Simulation summary

Compound, Space group, Functional, Result
NiZrHfP, "P2₁/m, monoclinic", DFT (r2SCAN), conventional cell volume (Z = 2) 131.2 Å³; volume per atom 16.40 Å³
ordered CdS₀.₂₅Te₀.₇₅, "Amm2, orthorhombic", Stillinger-Weber (force field), conventional cell volume 504.3 Å³; number of atoms in the cell 16
AlCuW, "P3₁12, trigonal", DFT (PBEsol), cell volume V 126.6 Å³; number of atoms in the cell 9
NbScC₂, "R3̄m, rhombohedral", DFT (PBEsol), "unit-cell volume (hexagonal axes, Z = 3) 137.7 Å³"